Compound & Space group & Method & Result \\
\hline
SrAg2 & P6/mmm & r2SCAN & ħω_p 5.18 eV; root-mean-square Fermi velocity 8.92 ×10⁵ m/s; ρ$_0$ × λ 16.7 ×10⁻¹⁶ Ω m²; lowest plasma frequency ω$_p$ 4.22 eV; maximum Drude plasma frequency 5.61 eV; electrical resistivity times electron mean free path (ρ·λ) for transport along the best axis 14.6 ×10⁻¹⁶ Ω m² \\
ordered Rb$_{0.5}$Na$_{0.5}$AuSe & No. 38 & r2SCAN+rVV10 shifted to the HSE06 gap & static refractive index n(0) 2.32; ε$_∞$ 5.39; refractive index at 589 nm 2.50; Δn (long-wavelength limit) 0.454; Δn at 589 nm 0.572; direct absorption onset at α = 1 μm⁻¹ 3.08 eV \\
PtCoO2 on 4H-SiC(000-1) & - & r2SCAN & specific interfacial energy -2.64 J/m2 \\
ordered AgInSe$_{1.5}$S$_{0.5}$ & No. 5 & HSE06 + SOC & intrinsic S at 600 K -703 μV/K; intrinsic S at 900 K -486 μV/K \\